First-principles data

monoclinic hafnium(IV) oxide in No. 14, Nb_Hf-N_i by r2SCAN (remark: Nb_Hf–N_i(-3) can rearrange into a lower defect; Nb_Hf–N_i can rearrange into a lower defect; N_i(-3) can rearrange into a lower defect; the host may rearrange around N_i(-3); N_i can rearrange into a lower defect) → binding energy (positive means attraction) for (Nb_Hf–N_i) (q = -3) from Nb_Hf (q = 0) + N_i (q = -3) 0.41 eV
hafnium triselenide in No. 63 by r2SCAN+rVV10 → E_above_hull 7 meV/atom, energy of cohesion 4.86 eV atom⁻¹, mass density 7.18 g/cm³, formation energy E_f calculated with spin–orbit coupling (SOC) -1.162 eV atom⁻¹
Cs2H2FBr3 in No. 42 by vdW-DF3-opt2 (remark: doubtful) → directional harmonic mean hole mass ⟨1/mh*⟩⁻¹ 1.015 mₑ
C20H23N3O7 in No. 1 by r2SCAN+rVV10 → nearest-neighbour bond length d(H–O) 0.98 Å, nearest-neighbour bond length d(H–N) 1.02 Å, nearest-neighbour bond length d(C–H) 1.08 Å, nearest-neighbour bond length d(C–O) 1.22 Å, nearest-neighbour bond length d(C–N) 1.33 Å, NN C–C separation 1.38 Å
half-Heusler HoNiBi by r2SCAN → mean on-site force constant Φii of Ho 131 N/m, mean on-site force constant Φii of Ni 86 N/m, mean on-site force constant Φii of Bi 140 N/m
CuAu-ordered Ga0.5Al0.5N by r2SCAN (remark: without LO-TO splitting) → highest-frequency Γ mode without LO–TO splitting 708 cm-1
interstitial H at the PtSi(001)/Si(001) interface, 0.84 x 10^14 cm^-2 by r2SCAN (remark: another sort of site lies lower; the Fermi level reaches a band edge; an idealized interface; this method failed its lab check) → n-type SBH 0.73 eV, hole Schottky barrier height 0.05 eV
Sr2Au3InGe4 in No. 115, (001) facet, terminated by half a plane of Sr, with Au beneath and, on the other side, terminated by half a plane of Sr, with Ge beneath by r2SCAN → average surface formation energy 1.02 J m⁻², mean direction-averaged surface stress (tensile positive) 0.0 N/m
PuTiF6 in P-1 by r2SCAN+U → me* (DOS) 5.8 mₑ, conduction-band effective DOS at 300 K 3.5e+20 per cm³, CB1–CB2 separation within the CBM spin channel 0.04 eV, opposite-spin CB edge relative to the overall CB minimum 1.20 eV, hole DOS mass mdh 33 mₑ, valence-band effective DOS at 300 K 4.8e+21 per cm³
Al4(P2S6)3 in No. 5, Va_Al center, 2a position (0, 0.35, 0), optimal growth conditions for forming this defect by r2SCAN+rVV10 with HSE06 band edges → E_f(q = -2, EF = E_VBM) 3.95 eV, E_f(q = -3, EF = E_VBM) 5.44 eV
NaBaB9O15 in No. 161 by r2SCAN → me* (DOS) 0.64 mₑ, conduction-band effective DOS at 300 K 1.3e+19 per cm³, E_CB2 − E_CB1 1.08 eV, hole effective mass 23 mₑ, hole DOS mass mdh 23 mₑ, valence-band effective DOS at 300 K 2.8e+21 per cm³
Ba3Np2N6 in No. 139 by r2SCAN → worst-axis resistivity scaling figure of merit ρ0 × λ 680 ×10⁻¹⁶ Ω m², degree of transport spin polarisation 20 %